Simulation summary

YSb3S6 [P2_1/m, #11] was studied in HSE06 with spin–orbit coupling, where its S_undoped(900 K) equals -294 μV K⁻¹.
PrCuPb [P6_3/mmc, #194] was studied in r2SCAN with spin–orbit coupling (remark: The undoped crystal's own electrons and holes change the coefficient by 10 μV/K or more up to 10²¹ per cm³ at 300 K, up to 10²¹ at 600 K and up to 10²¹ at 900 K, and the second set's often at heavier doping and lower temperature too. Those values, of which some even have their sign reversed, hang on the overlap, and on giving electrons and holes the same relaxation time. r2SCAN can close a real gap. In the DFT code and without spin-orbit coupling, HSE06 gives these bands no gap), where its S_undoped(300 K) equals -7 μV K⁻¹, its S_undoped(600 K) equals -16 μV K⁻¹ and its S_undoped(900 K) equals -22 μV K⁻¹.
Zn2GeTe4 [I-42m, #121] was studied in HSE06 with spin–orbit coupling, where its S_undoped(600 K) equals 4 μV K⁻¹ and its S_undoped(900 K) equals 18 μV K⁻¹.
Within r2SCAN with spin–orbit coupling, proustite (silver thioarsenite) is found to have an intrinsic Seebeck coefficient along the a axis at 900 K of 113 μV K⁻¹ and an undoped c-axis Seebeck coefficient at 900 K of -318 μV K⁻¹.
Ba4RhSbO8 [Cmmm, #65] was studied in r2SCAN with spin–orbit coupling (remark: The undoped crystal's own electrons and holes change the coefficient by 10 μV/K or more up to 10¹⁹ per cm³ at 600 K and up to 10²⁰ at 900 K, and the second set's often at heavier doping and lower temperature too. Those values, of which some even have their sign reversed, hang on the gap, and on giving electrons and holes the same relaxation time. r2SCAN usually makes a gap too narrow. HSE06 gives these bands a gap of 1.84 eV), where its undoped c-axis Seebeck coefficient at 300 K equals -710 μV K⁻¹, its undoped c-axis Seebeck coefficient at 600 K equals -429 μV K⁻¹ and its undoped c-axis Seebeck coefficient at 900 K equals -323 μV K⁻¹.
Zn2Ni3O8 [C2/m, #12] was studied in r2SCAN+U with spin–orbit coupling (remark: The undoped crystal's own electrons and holes change the coefficient by 10 μV/K or more up to 10¹⁹ per cm³ at 900 K, and the second set's often at heavier doping and lower temperature too. Those values hang on the gap, and on giving electrons and holes the same relaxation time. HSE06 gives these bands a gap of 2.32 eV), where its intrinsic S(600 K) along the σ_max axis equals 192 μV K⁻¹, its intrinsic S(900 K) along the σ_max axis equals 146 μV K⁻¹, its undoped Seebeck coefficient along the second-best conducting direction at 600 K equals -640 μV K⁻¹, its undoped Seebeck coefficient along the second-best conducting direction at 900 K equals -472 μV K⁻¹, its intrinsic Seebeck coefficient along the least conductive principal axis at 600 K equals -591 μV K⁻¹ and its intrinsic Seebeck coefficient along the least conductive principal axis at 900 K equals -393 μV K⁻¹.
Te3Se4 [C2/m, #12] was studied in r2SCAN with spin–orbit coupling (remark: The undoped crystal's own electrons and holes change the coefficient by 10 μV/K or more up to 10²¹ per cm³ at 300 K, up to 10²¹ at 600 K and up to 10²¹ at 900 K, and the second set's often at heavier doping and lower temperature too. Those values, of which some even have their sign reversed, hang on the overlap, and on giving electrons and holes the same relaxation time. r2SCAN can close a real gap. HSE06 gives these bands no gap), where its intrinsic S(300 K) along the σ_max axis equals -1 μV K⁻¹, its intrinsic S(600 K) along the σ_max axis equals 1 μV K⁻¹, its intrinsic S(900 K) along the σ_max axis equals 4 μV K⁻¹, its undoped Seebeck coefficient along the second-best conducting direction at 300 K equals 6 μV K⁻¹, its undoped Seebeck coefficient along the second-best conducting direction at 600 K equals 16 μV K⁻¹ and its undoped Seebeck coefficient along the second-best conducting direction at 900 K equals 30 μV K⁻¹.
Within r2SCAN with spin–orbit coupling, Bi4O4Se3 [Amm2, #38] (remark: The undoped crystal's own electrons and holes change the coefficient by 10 μV/K or more up to 10¹⁹ per cm³ at 600 K and up to 10¹⁹ at 900 K, and the second set's often at heavier doping and lower temperature too. Those values hang on the gap, and on giving electrons and holes the same relaxation time. r2SCAN usually makes a gap too narrow. HSE06 gives these bands a gap of 0.71 eV) is found to have an undoped c-axis Seebeck coefficient at 300 K of -804 μV K⁻¹, an undoped c-axis Seebeck coefficient at 600 K of -487 μV K⁻¹ and an undoped c-axis Seebeck coefficient at 900 K of -375 μV K⁻¹.
Within HSE06 with spin–orbit coupling, CuScHfSe4 [Imma, #74] is found to have an undoped c-axis Seebeck coefficient at 300 K of -123 μV K⁻¹, an undoped c-axis Seebeck coefficient at 600 K of -28 μV K⁻¹ and an undoped c-axis Seebeck coefficient at 900 K of 14 μV K⁻¹.
thallium lead iodide (TlPbI3) [Cmcm, #63] was studied in r2SCAN with spin–orbit coupling, where its intrinsic Seebeck coefficient along the a axis at 900 K equals -775 μV K⁻¹, its undoped thermopower at 900 K with ∇T along b equals -646 μV K⁻¹ and its undoped c-axis Seebeck coefficient at 900 K equals -351 μV K⁻¹.
Within r2SCAN with spin–orbit coupling, CuInZrSeS2 [Cmcm, #63] (remark: The undoped crystal's own electrons and holes change the coefficient by 10 μV/K or more up to 10¹⁸ per cm³ at 600 K and up to 10¹⁹ at 900 K, and the second set's often at heavier doping and lower temperature too. Those values hang on the gap, and on giving electrons and holes the same relaxation time. r2SCAN usually makes a gap too narrow) is found to have an intrinsic Seebeck coefficient along the a axis at 300 K of -439 μV K⁻¹, an intrinsic Seebeck coefficient along the a axis at 600 K of -288 μV K⁻¹, an intrinsic Seebeck coefficient along the a axis at 900 K of -212 μV K⁻¹, an undoped thermopower at 300 K with ∇T along b of 396 μV K⁻¹, an undoped thermopower at 600 K with ∇T along b of 303 μV K⁻¹ and an undoped thermopower at 900 K with ∇T along b of 248 μV K⁻¹.
Within r2SCAN with spin–orbit coupling, wurtz-stannite Cu2MgSiSe4 is found to have an intrinsic Seebeck coefficient along the a axis at 900 K of -406 μV K⁻¹, an undoped thermopower at 900 K with ∇T along b of -697 μV K⁻¹ and an undoped c-axis Seebeck coefficient at 900 K of -642 μV K⁻¹.